Computed values

We ran SevenNet-l3i5 (machine-learned potential) on In<sub>2</sub>AlNP<sub>2</sub> (No. 44) and found that its V/N is 20.0 Å³ per atom.
When CaFe<sub>2</sub>O<sub>2</sub>S<sub>2</sub> (No. 15) is calculated with r²SCAN, the formation energy is -1.61 eV/atom.